Computed values

With DFT (r2SCAN), we obtain for SrSmCuS3 (Pnma) (remark: 4f levels left out) an energy above the hull (EAH) of 0.0 meV atom⁻¹ and a crystallographic density D_x of 4.88 g/cm³.
Calculations on KF4 (P4/mbm) with DFT (r2SCAN) yield an energy above the hull (EAH) of 75 meV atom⁻¹, an E_coh per atom of 2.06 eV per atom and a crystallographic density D_x of 2.33 g/cm³.
Calculations on Ce2PuN4 (Pbam) with DFT (r2SCAN) yield an energy above the hull (EAH) of 0.0 meV atom⁻¹, an E_coh per atom of 5.87 eV per atom, a crystallographic density D_x of 9.08 g/cm³ and an energy of formation including the spin-orbit interaction of -1.570 eV per atom.
With r2SCAN+U, we obtain for Mg30MnTiO32 (P4/mmm) an energy above the hull (EAH) of 31 meV atom⁻¹ and a crystallographic density D_x of 3.70 g/cm³.
With DFT (r2SCAN), we obtain for CuSn(BO3)2 (P-1) an energy above the hull (EAH) of 47 meV atom⁻¹, an E_coh per atom of 5.64 eV per atom, a crystallographic density D_x of 5.15 g/cm³ and an energy of formation including the spin-orbit interaction of -1.975 eV per atom.
Calculations on Cs4ZnO3 (P21/c) with r2SCAN+rVV10 yield an energy above the hull (EAH) of 0.0 meV atom⁻¹, an E_coh per atom of 3.08 eV per atom and a crystallographic density D_x of 5.24 g/cm³.
Calculations on CuC10N2H6I4Cl2 (P-1) with r2SCAN+rVV10 yield an energy above the hull (EAH) of 318 meV atom⁻¹, an E_coh per atom of 4.51 eV per atom, a crystallographic density D_x of 3.04 g/cm³ and an energy of formation including the spin-orbit interaction of 0.026 eV per atom.
With DFT (r2SCAN), we obtain for Zr2Fe2RhIrAl2 (P-4m2) an energy above the hull (EAH) of 127 meV atom⁻¹, an E_coh per atom of 5.69 eV per atom, a crystallographic density D_x of 9.09 g/cm³ and an energy of formation including the spin-orbit interaction of -0.626 eV per atom.
With r2SCAN+U, we obtain for CuPd3O6 (P1) an energy above the hull (EAH) of 102 meV atom⁻¹ and a crystallographic density D_x of 7.05 g/cm³.
Calculations on Na2Cr2O7 (P-1) with DFT (r2SCAN) yield an energy above the hull (EAH) of 0.0 meV atom⁻¹, an E_coh per atom of 4.59 eV per atom and a crystallographic density D_x of 2.79 g/cm³.
Calculations on CsNa2LaCl6 (R3) with r2SCAN+rVV10 yield an energy above the hull (EAH) of 61 meV atom⁻¹, an E_coh per atom of 3.95 eV per atom and a crystallographic density D_x of 2.97 g/cm³.
Calculations on CuAl5Se8 (F-43m) with DFT (r2SCAN) yield an energy above the hull (EAH) of 30 meV atom⁻¹, an E_coh per atom of 3.91 eV per atom and a crystallographic density D_x of 4.70 g/cm³.
Calculations on LiAgPuS3 (P21/m) with DFT (r2SCAN) yield an energy above the hull (EAH) of 21 meV atom⁻¹, an E_coh per atom of 4.07 eV per atom, a crystallographic density D_x of 5.95 g/cm³ and an energy of formation including the spin-orbit interaction of -1.306 eV per atom.
Calculations on RbOsF8 (P4/nmm) with DFT (r2SCAN) yield an energy above the hull (EAH) of 0.0 meV atom⁻¹, an E_coh per atom of 3.68 eV per atom, a crystallographic density D_x of 5.01 g/cm³ and an energy of formation including the spin-orbit interaction of -2.091 eV per atom.
Calculations on Ac3Ta2O2N5 (I4/mmm) with DFT (r2SCAN) yield an energy above the hull (EAH) of 0.0 meV atom⁻¹, an E_coh per atom of 6.80 eV per atom, a crystallographic density D_x of 10.56 g/cm³ and an energy of formation including the spin-orbit interaction of -2.119 eV per atom.
With DFT (r2SCAN), we obtain for KRhCdH6 (P312) an energy above the hull (EAH) of 0.0 meV atom⁻¹, an E_coh per atom of 2.60 eV per atom and a crystallographic density D_x of 3.67 g/cm³.
Calculations on CsCuUS3 (Cmcm) with r2SCAN+rVV10 yield an energy above the hull (EAH) of 0.0 meV atom⁻¹, an E_coh per atom of 4.87 eV per atom and a crystallographic density D_x of 5.63 g/cm³.
Calculations on C17H11BCl2F2N2O2 (P-1) with r2SCAN+rVV10 yield an energy above the hull (EAH) of 299 meV atom⁻¹, an E_coh per atom of 5.29 eV per atom and a crystallographic density D_x of 1.70 g/cm³.
Calculations on Pr2ZnGeO6 (R-3) with DFT (r2SCAN) (remark: 4f levels left out) yield an energy above the hull (EAH) of 19 meV atom⁻¹ and a crystallographic density D_x of 7.30 g/cm³.
With r2SCAN+rVV10, we obtain for Ba2TaAs3 (Cmce) an energy above the hull (EAH) of 19 meV atom⁻¹, an E_coh per atom of 4.75 eV per atom, a crystallographic density D_x of 5.84 g/cm³ and an energy of formation including the spin-orbit interaction of -1.088 eV per atom.
Calculations on Cs3La2TbS6 (C2/m) with r2SCAN+rVV10 (remark: 4f levels left out) yield an energy above the hull (EAH) of 8 meV atom⁻¹ and a crystallographic density D_x of 4.57 g/cm³.
Calculations on NaTbSe2 (R-3m) with r2SCAN+rVV10 (remark: 4f levels left out) yield an energy above the hull (EAH) of 0.0 meV atom⁻¹ and a crystallographic density D_x of 5.59 g/cm³.
Calculations on Ca8CuZn2 (Cm) with DFT (r2SCAN) yield an energy above the hull (EAH) of 90 meV atom⁻¹, an E_coh per atom of 2.16 eV per atom and a crystallographic density D_x of 2.30 g/cm³.
Calculations on UTe2Cl2 (C2/m) with r2SCAN+rVV10 yield an energy above the hull (EAH) of 54 meV atom⁻¹, an E_coh per atom of 4.15 eV per atom, a crystallographic density D_x of 5.89 g/cm³ and an energy of formation including the spin-orbit interaction of -1.415 eV per atom.